Computed values

Within DFT (r2SCAN), RhCu in R-3m is found to have a net magnetisation of 0.4 μB per formula unit.